Simulation summary

PBE+D3(BJ) gives orthorhombic WMoTe4 in Pmn21 a unit cell volume of 293.8 Å³ and a number of formula units Z of 2. r²SCAN gives monoclinic Al5InN6 in C2/m a unit cell volume of 217.4 Å³, a number of atoms in the cell of 24 and a volume per atom of 9.059 Å³. MACE-MPA-0 (machine-learned potential) predicts that orthorhombic SrNi2Ge2 in Fmmm has a unit cell volume of 362.5 Å³ and a number of atoms in the cell of 20. r²SCAN predicts that Rh2Cu5 in R-3m has a unit cell volume (hexagonal axes) of 258.3 Å³ and a number of formula units Z of 3. r²SCAN+U predicts that tetragonal CrSnAsO6 in P42nm has a unit cell volume of 186.1 Å³ and a number of atoms in the cell of 18. GGA-PBE predicts that zinc-blende CdTe has a unit cell volume (8 atoms) of 286.9 Å³. GGA-PBEsol gives hexagonal LiPt5 in P6/mmm a unit cell volume (6 atoms) of 103.5 Å³. EAM (force field) predicts that Ti2AuAg in Pmm2 has a unit cell volume of 71.18 Å³ and a number of formula units Z of 1. AM05 gives stannite Cu2CdGeTe4 a unit cell volume of 451.8 Å³, a number of formula units Z of 2 and a volume per atom of 28.24 Å³. PET-OMAD-S (machine-learned potential) gives Si2N2O in Cmc21 a unit cell volume (20 atoms) of 239.8 Å³. GGA-PBE gives rhombohedral InBN2 in R3m a unit cell volume (hexagonal axes, 12 atoms) of 129.2 Å³ and a volume per atom of 10.77 Å³. r²SCAN gives Ta5Si4 in Pnma a unit cell volume of 559.1 Å³, a number of formula units Z of 4 and a volume per atom of 15.53 Å³. HSE06 gives rhombohedral KLaO2 in R-3m a unit cell volume (hexagonal axes) of 223.1 Å³ and a number of atoms in the cell of 12. rev-vdW-DF2 gives triclinic SnGe3Se4 in P-1 a unit cell volume of 392.5 Å³, a number of formula units Z of 2 and a volume per atom of 24.53 Å³. GGA-PBEsol predicts that Ruddlesden-Popper Sr2MnO4 has a unit cell volume (Z = 2) of 175.6 Å³. PET-OMAD-S (machine-learned potential) predicts that monoclinic Ta4MoVC6 in C2/m has a unit cell volume of 252.1 Å³ and a number of atoms in the cell of 24.